Calculated properties

When NiAs-type AlP (P63/mmc) is calculated with DFT-r2SCAN, the unit cell volume (4 atoms) is 63.96 Å³. We ran DFT-r2SCAN on FeOsIr4 (P4/mmm) and found that its unit cell volume is 82.98 Å³ and its number of formula units Z is 1. We ran r²SCAN+U on Li2NbV3O8 (lithium niobium vanadium oxide) (#212) and found that its unit cell volume (Z = 4) is 600.9 Å³. We ran r²SCAN+D4 on GaAl2Se3 (gallium aluminum selenide) (#15) and found that its unit cell volume is 1201 Å³, its number of formula units Z is 8 and its volume per atom is 25.03 Å³. We ran DFT-r2SCAN on Zn7Mn9S16 (P-4) and found that its unit cell volume is 658.2 Å³, its number of atoms in the cell is 32 and its volume per atom is 20.57 Å³. We ran r²SCAN+rVV10 on RbGd2CuTe4 (rubidium gadolinium copper telluride) (#63) and found that its unit cell volume (32 atoms) is 1033 Å³ and its volume per atom is 32.29 Å³. When AgCu2AsTe4 (#121) is calculated with DFT-PBEsol, the unit cell volume is 435.8 Å³ and the number of atoms in the cell is 16. We ran PET-OMat-S (machine-learned potential) on Ga7P3N2Sb2 (R3m) and found that its unit cell volume (hexagonal axes, Z = 3) is 853.2 Å³. We ran PET-OMAD-S (machine-learned potential) on Mg3Y3Rh2Zn (P-62m) and found that its unit cell volume (Z = 1) is 184.9 Å³. We ran DFT-r2SCAN on Sr2CuNiCoFeN4 (Pccm) and found that its unit cell volume is 257.2 Å³, its number of formula units Z is 2 and its volume per atom is 12.86 Å³. We ran rVV10 on AuAlO2 (gold aluminum oxide) (#123) and found that its unit cell volume (4 atoms) is 52.83 Å³. When Ga2PSb (Cm) is calculated with DFT-r2SCAN, the unit cell volume is 387.2 Å³ and the number of formula units Z is 4. We ran DFT-PBEsol on Ni2FeGaN (nickel iron gallium nitride) (#123) and found that its unit cell volume (5 atoms) is 52.00 Å³. We ran DFT-r2SCAN on Na2S2O7 (C2) and found that its unit cell volume (22 atoms) is 330.4 Å³. When Ti47VBeGe47 (titanium vanadium beryllium germanide) (#6) is calculated with DFT-r2SCAN, the unit cell volume is 1521 Å³ and the number of formula units Z is 1. When BaRa2PbF8 (barium radium lead fluoride) (#123) is calculated with DFT-HSE06, the unit cell volume is 242.8 Å³ and the number of atoms in the cell is 12. We ran DFT-PBE on CSn5 (#156) and found that its unit cell volume (6 atoms) is 176.8 Å³. When InGa3P3As (#38) is calculated with DFT-r2SCAN, the unit cell volume is 355.2 Å³, the number of atoms in the cell is 16 and the volume per atom is 22.20 Å³. We ran DFT-r2SCAN on Ba2Ir2Ge (Immm) and found that its unit cell volume (Z = 2) is 249.0 Å³ and its volume per atom is 24.90 Å³. When Hf4C3N (R-3m) is calculated with DFT-r2SCAN, the unit cell volume (hexagonal axes) is 295.2 Å³ and the number of formula units Z is 3. When Mg3AuGa2Al3 (P-62m) is calculated with DFT-r2SCAN, the unit cell volume (9 atoms) is 163.1 Å³. We ran DFT-PBE on layered LiCoO2 and found that its unit cell volume (hexagonal axes) is 98.52 Å³ and its number of formula units Z is 3. We ran DFT-r2SCAN on Li2SrGeS3Se (#8) and found that its unit cell volume (16 atoms) is 349.1 Å³. We ran r²SCAN+D3(BJ) on hexagonal GaTe and found that its unit cell volume (Z = 4) is 243.2 Å³. When Mg2Cd2Zn2SO5 (#5) is calculated with DFT-PBEsol, the unit cell volume is 346.7 Å³ and the number of atoms in the cell is 24. When intermetallic Ir2Al3 (#139) is calculated with TM, the unit cell volume is 137.6 Å³ and the number of atoms in the cell is 10. When GaY2BP4 (#6) is calculated with DFT-r2SCAN, the unit cell volume (Z = 1) is 155.6 Å³ and the volume per atom is 19.45 Å³. We ran DFT-r2SCAN on InWO (indium tungsten oxide) (#147) and found that its unit cell volume is 1268 Å³, its number of atoms in the cell is 72 and its volume per atom is 17.61 Å³. We ran DFT-r2SCAN on IrSi (iridium silicide) (#194) and found that its unit cell volume is 60.07 Å³, its number of atoms in the cell is 4 and its volume per atom is 15.02 Å³. We ran optB86b-vdW on HfS (hafnium sulfide) (#109) and found that its unit cell volume (Z = 4) is 135.7 Å³. When intermetallic Ta5W (#12) is calculated with PET-MAD-S 1.6 (machine-learned potential), the unit cell volume is 212.4 Å³ and the number of formula units Z is 2. When intermetallic MgAgAl (#74) is calculated with EAM (force field), the unit cell volume is 225.8 Å³ and the number of formula units Z is 4.